Simulation summary

Task: estimate the DFT-r2SCAN result for tetragonal BCuO2 (I-42d, no. 122) (remark: signs depend on the cell's orientation).
Answer: electronic part of the linear electro-optic coefficient r63 0.43 pm/V and electronic part of the linear electro-optic coefficient r41 0.42 pm/V

Task: estimate the DFT-r2SCAN result for rhombohedral Ge2La2Se (R-3m, no. 166) (under +1.5% shear between [0001] and [11-20]).
Answer: near-Fermi-level density of states (DOS, window half-width ≈ 0.2 eV) 0.350 states/eV per atom, strain energy 0.809 meV per atom and shearing stress (τ) 0.664 GPa

Q: What does DFT-r2SCAN give for orthorhombic CoGa3 (Pnma, no. 62)?
A: The ħω_p is 3.48 eV, the rms electron group velocity at EF is 3.96 ×10⁵ m/s, the interconnect figure of merit ρλ is 18.0 ×10⁻¹⁶ Ω m², the smallest principal plasma frequency is 3.29 eV, the maximum plasma frequency is 3.73 eV and the ρλ product along the best axis is 16.3 ×10⁻¹⁶ Ω m².

Task: estimate the DFT-r2SCAN result for BaScIn2 (P4/mmm).
Answer: mean atoms-in-molecules (AIM) basin volume for Ba 29.4 Å^3, mean atoms-in-molecules (AIM) basin volume for Sc 14.3 Å^3 and mean atoms-in-molecules (AIM) basin volume for In 36.8 Å^3

Task: estimate the r²SCAN+SOC result for n-type conduction in hexagonal holmium trihydroxide.
Answer: Seebeck coefficient α for a doping density of 1e+18/cm³ at 900 K -567 uV/K, Seebeck coefficient α for a doping density of 1e+19/cm³ at 900 K -370 uV/K, Seebeck coefficient α for a doping density of 1e+20/cm³ at 900 K -184 uV/K and Seebeck coefficient α for a doping density of 1e+21/cm³ at 900 K -54 uV/K

Q: What does r²SCAN+U give for monoclinic Al2O7V2 (C2/c, no. 15) (calculated at 600 K)?
A: The phonon thermal conductivity along the a axis is 3.2 W/mK, the κL,b is 3.0 W/mK and the lattice part of the thermal conductivity along c is 2.9 W/mK.

Q: What does DFT-r2SCAN give for tetragonal Al2InPd5 (I4/mmm, no. 139)?
A: The ΔEf is -0.8 eV atom⁻¹.

Task: estimate the r²SCAN+rVV10 result for the (010) surface of Ni2AlP (P21/c) (10.9 Å film) (remark: doubtful: it includes the strain energy of another functional's geometry).
Answer: surface formation energy 1.8 J/m2

Q: What does MACE-MPA-0+D3(BJ) (machine-learned potential) give for HfPt2S6 (P-31m)?
A: The atomic volume is 20 Å³ per atom.

Q: What does DFT-r2SCAN give for Nd5SiTe5 (C2/m)?
A: The ΔEf is -1.6 eV atom⁻¹.

Task: estimate the r²SCAN+U result for orthorhombic manganese(II) selenite (Pnma, no. 62).
Answer: calculated energy band gap 3.7 eV

Q: What does r²SCAN+rVV10 give for KTlZnCl6 (P312)?
A: The main component Vzz of the EFG tensor at Zn is -0.196 ×10²¹ V/m², the Zn-site field-gradient asymmetry parameter is 0.00, the unsigned quadrupole coupling constant (QCC) of Zn is 0.578 MHz, the highest zero-field quadrupole resonance frequency of the Zn nuclei is 0.173 MHz, the main component Vzz of the EFG tensor at Cl is -11.2 ×10²¹ V/m² and the Cl-site field-gradient asymmetry parameter is 0.89.

Q: What does DFT-HSE06 give for trigonal ordered Mg0.125Cd0.875S0.125Se0.875 (P3m1, no. 156) (ε_biax = -1.5% in the (0001) plane) (remark: without LO-TO splitting)?
A: The highest phonon wavenumber at q = 0 (without LO–TO splitting) is 311 1/cm.

Task: estimate the DFT-r2SCAN result for CaRhAs2 (Pnma).
Answer: CIELAB lightness L* 74, CIELAB a* -3, color parameter b* 2 and CIELAB chroma 4

Task: estimate the DFT-r2SCAN result for Ce2Sc2Si2O (I4/mmm).
Answer: local magnetic moment on Ce 1.13 μB and local magnetic moment on Si -0.05 μB

Q: What does DFT-HSE06 give for BaLa2TiO6 (C2/m)?
A: The calculated energy band gap is 4.5 eV.

Task: estimate the DFT-HSE06 result for monoclinic In6Sn2Zn (C2/m, no. 12).
Answer: calculated energy band gap 0.0 eV

Task: estimate the MS-PBEl result for orthorhombic CuS2Sn (Pmna, no. 53).
Answer: ΔEf 0.0 eV atom⁻¹

Q: What does r²SCAN+rVV10 give for the (31-1) facet of monoclinic S7Tb5 (C2/m, no. 12)?
A: The surface formation energy is 0.8 J/m2.

Q: What does DFT-r2SCAN give for monoclinic STe2Ti2 (P2_1/m, no. 11)?
A: The mean atoms-in-molecules (AIM) basin volume for Ti is 10.9 Å^3, the mean atoms-in-molecules (AIM) basin volume for Te is 35.1 Å^3 and the mean atoms-in-molecules (AIM) basin volume for S is 25.4 Å^3.

Q: What does DFT-r2SCAN give for monoclinic CuGa2Sc2 (C2/m, no. 12)?
A: The C11 is 169 GPa, the C12 is 55.5 GPa, the C13 is 57.7 GPa, the C22 is 173 GPa, the C23 is 65.3 GPa and the C33 is 155 GPa.

Q: What does MEAM (force field) give for monoclinic FeMnNi10 (C2/m, no. 12)?
A: The lowest zone-center optical phonon frequency (negative if imaginary) is 137.5 1/cm.

Q: What does DFT-r2SCAN give for Hf2Sn (I4/mmm) (+3% biaxial strain in the (001) plane)?
A: The mean carrier speed at the Fermi energy is 3.563 10⁵ m/s, the strain energy is 25.66 meV per atom and the mean in-plane stress (negative in compression) is 6.082 GPa.

Q: What does DFT-r2SCAN give for monoclinic La2O4 (C2/m, no. 12)?
A: The u_rms(La) along a at 298 K is 0.070 Å, the rms displacement u_rms of La along [010] at T = 298 K is 0.068 Å, the rms vibrational amplitude of lanthanum in the c direction at 298 K is 0.067 Å, the u_rms(O) along a at 298 K is 0.098 Å, the rms displacement u_rms of O along [010] at T = 298 K is 0.086 Å and the rms vibrational amplitude of oxygen in the c direction at 298 K is 0.093 Å.

Task: estimate the DFT-r2SCAN result for monoclinic In5Ni2Zr4 (P2/m, no. 10).
Answer: C11 169 GPa, C12 66.6 GPa, C13 60.0 GPa, C22 145 GPa, C23 80.6 GPa and C33 189 GPa

Task: estimate the DFT-r2SCAN result for tetragonal BaCaSi (P4/nmm, no. 129).
Answer: B/G 1.81, compressional wave velocity 4.07 km s⁻¹, transverse speed of sound 2.30 km s⁻¹, mean sound speed 2.56 km s⁻¹, Debye temp. 235 K and amorphous limit of the lattice thermal conductivity 0.46 W/mK

Task: estimate the DFT-r2SCAN result for Nb2SbO7F (Cmmm).
Answer: electron effective mass m* 0.37 m_0

Task: estimate the DFT-HSE06 result for Sc5CoNi4 (P4/mmm).
Answer: near-Fermi-level density of states (DOS, window half-width ≈ 0.2 eV) 0.427 states/eV per atom, spin polarisation of the electronic states near the Fermi level 17.05 % and largest atomic spin magnetic moment 1.465 μB

Q: What does r²SCAN+DMFT at 600 K with a fixed double counting give for monoclinic Fe3Ni3P2 (C2, no. 5)?
A: The percentage of magnetic-ion-derived states at the poorer edge of the DMFT gap Eg, reported as 0 if Eg is zero or set by a wide band is 0.00 % and the site-averaged persistent magnetic moment μ_Fe in DMFT is 1.42 μB.

Task: estimate the DFT-HSE06 result for orthorhombic ordered In0.5Al0.5Cl2 (Pnna, no. 52).
Answer: calculated energy band gap 5.2 eV

Q: What does SCAN give for Tl (P63/mmc)?
A: The bulk modulus is 33 GPa.
In experiments on it, the bulk modulus is 35.9 GPa (298 K, isothermal).

Task: estimate the r²SCAN+rVV10 with HSE06 band edges result for Ti in an interstitial position in h-boron nitride (P6_3/mmc, no. 194).
Answer: ZPL energy for hole capture by the 0 charge state 3.86 eV, Franck–Condon shift for hole capture at charge 0 0.49 eV, average phonon energy ⟨ħω⟩ for hole trapping at a defect of charge 0 106 meV, Huang–Rhys factor (lower bound) for hole capture in the 0 charge state 4.6, classical hole capture barrier (q = 0) 5.88 eV and vertical emission energy for radiative hole capture by the 0 state 3.38 eV